Task: estimate the PBEsol+DMFT result for FeNi7 (space group P-6m2).
Answer: largest lasting moment of a d shell in the paramagnet 2.577 μB and largest instantaneous moment of a d shell 2.796 μB

Task: estimate the r2SCAN+rVV10 shifted to the HSE06 gap result for Al1 Ga1 Se3 Te1 Zn1 (space group P1).
Answer: calculated onset above band gap 0.16 eV, onset of direct absorption at 10 per μm 3.25 eV, direct absorption at 589 nm 0.00 per μm and efficiency of an ideal solar cell 0.5 μm thick by direct absorption 7.9 %